Simulation summary

formula, symmetry, functional, result
TaSbO4, Pnna, r2SCAN, stiffness matrix element C44 53.9 GPa; stiffness matrix element C55 59.1 GPa; stiffness matrix element C66 23.4 GPa
NH4F-III, -, r2SCAN+rVV10, stiffness matrix element C11 97.3 GPa; stiffness matrix element C12 36.6 GPa; stiffness matrix element C44 25.6 GPa
SrCuScTe2Se, "Cmcm, #63", r2SCAN+rVV10, stiffness matrix element C44 28.4 GPa; stiffness matrix element C55 28.2 GPa; stiffness matrix element C66 40.8 GPa
Mg2RhIrO6, R3, r2SCAN, stiffness matrix element C15 -3.6 GPa